First-principles data

Calculations on C17H9ClO3 (#2) with r2SCAN+rVV10 yield a mean Bader charge (C) of 0.17 e, a mean Bader charge (H) of 0.09 e, a mean Bader charge (O) of -1.17 e and a mean Bader charge (Cl) of -0.22 e.